crystal & symmetry & functional & highest zero-field quadrupole resonance frequency of the O nuclei [MHz] \\
\hline
YMn3Al4O12 & Im-3 & r2SCAN+U & 0.705 \\